1. BeSnPAs (#9): PBE0 unit cell volume 332.4 Å³, number of formula units Z 4
2. YZrO$_{3}$ (#5): r²SCAN unit cell volume 1106 Å³, number of formula units Z 16, volume per atom 13.83 Å³
3. CB4Cl6O (R3m): SevenNet-0+D3(BJ) (machine-learned potential) unit cell volume (hexagonal axes) 770.4 Å³, number of formula units Z 3
4. In2Al3P3Sb2 (R3m): r²SCAN unit cell volume (hexagonal axes) 777.6 Å³, number of formula units Z 3
5. r-BN (#160): LDA unit cell volume (hexagonal axes, Z = 3) 51.89 Å³
6. Au$_{5}$ZnGa (#63): r²SCAN unit cell volume 485.0 Å³, number of atoms in the cell 28
7. Na$_{2}$AgPoF (#123): r²SCAN unit cell volume (5 atoms) 104.7 Å³, volume per atom 20.93 Å³
8. Cd3SSeTe (P3m1, No. 156): PBE unit cell volume 183.3 Å³, number of atoms in the cell 6
9. EuIrGe$_{2}$ (#166): MACE-MPA-0 (machine-learned potential) unit cell volume (hexagonal axes) 247.6 Å³, number of formula units Z 3
10. Mo$_{2}$BrF$_{5}$ (#109): r2SCAN+U unit cell volume (Z = 4) 729.3 Å³
11. Hf$_{2}$CSi (#194): r²SCAN unit cell volume 123.6 Å³, number of atoms in the cell 8, volume per atom 15.45 Å³
12. YPd$_{3}$P (#107): r²SCAN unit cell volume (10 atoms) 172.6 Å³
13. Cs$_{2}$PdF$_{6}$ (#225): r²SCAN unit cell volume (36 atoms) 731.5 Å³
14. Mo: CHGNet 0.3.0 (machine-learned potential) unit cell volume (2 atoms) 31.82 Å³
15. TiSnPt$_{2}$S$_{8}$ (#12): GFN1-xTB (tight binding) (remark: doubtful: it relaxed to a cell whose proportions differ from the given one's by over 8%) unit cell volume 456.4 Å³, number of atoms in the cell 24, volume per atom 19.02 Å³
16. MgMn$_{2}$O$_{8}$ (#164): r2SCAN+D3(BJ) unit cell volume (Z = 1) 147.5 Å³, volume per atom 13.41 Å³
17. Mg$_{4}$GeSi (#166): HSE06 unit cell volume (hexagonal axes, 18 atoms) 385.6 Å³, volume per atom 21.42 Å³
18. SnBi8Se (R-3m): r2SCAN+rVV10 unit cell volume (hexagonal axes, 30 atoms) 965.1 Å³, volume per atom 32.17 Å³
19. ZrN (P63/mmc): PBEsol unit cell volume 47.13 Å³, number of atoms in the cell 4
20. NaBa2Cu3S5 (C2/m): LAK unit cell volume 974.6 Å³, number of formula units Z 4
21. NbCu2Al (P4/mmm): AM05 unit cell volume (4 atoms) 54.18 Å³
22. Li$_{2}$O (#224): PBEsol unit cell volume 71.18 Å³, number of atoms in the cell 6, volume per atom 11.86 Å³
23. Sr$_{2}$ZrTiO$_{6}$ (#87): PBE unit cell volume 262.4 Å³, number of atoms in the cell 20, volume per atom 13.12 Å³
24. Ac2HfN2Te2 (I4/mmm): r²SCAN unit cell volume 338.3 Å³, number of atoms in the cell 14
25. NbB$_{6}$ (#166): r²SCAN unit cell volume (hexagonal axes, Z = 12) 697.2 Å³, volume per atom 8.300 Å³
26. Cr$_{2}$F$_{5}$ (#65): PBE unit cell volume (Z = 4) 424.8 Å³
27. Cd$_{6}$S$_{5}$Se (#21): r2SCAN+D3(BJ)-ATM unit cell volume 615.0 Å³, number of formula units Z 2, volume per atom 25.63 Å³
28. NiAl$_{4}$Si (#123): r²SCAN unit cell volume 97.51 Å³, number of formula units Z 1
29. TaNbSi$_{2}$N$_{6}$ (#6): r²SCAN unit cell volume (20 atoms) 233.2 Å³
30. M'-type LuTaO$_{4}$: r²SCAN unit cell volume (12 atoms) 143.6 Å³
31. CaAuLi (#44): r²SCAN unit cell volume 262.7 Å³, number of atoms in the cell 12
32. BeNiO$_{3}$ (#148): r2SCAN+rVV10 unit cell volume (hexagonal axes) 241.5 Å³, number of atoms in the cell 30, volume per atom 8.050 Å³